Calculations on monoclinic NiSbTe (#14) with r2SCAN meta-GGA yield an average interband ε₂ between 800 and 2500 nm of 28. With r2SCAN meta-GGA, we obtain for cubic Cd4Te3O (#215) an average volume per atom of 29.4 Å³ per atom. With r2SCAN with HSE06 band edges, we obtain for La on Ca's site in Ba2CaF6 (Immm) (in the growth that favours it most) (remark: further charges may be stable) an energy of formation for net charge +1 with the electron chemical potential at the VBM of -7.30 eV. Calculations on tetragonal Al4Ga2CuLa (#123) with r2SCAN meta-GGA yield a minimum Ga–Ga interatomic distance of 2.44 angstrom, a dNN(Cu–Al) of 2.53 angstrom and a dNN(La–Ga) of 3.27 angstrom.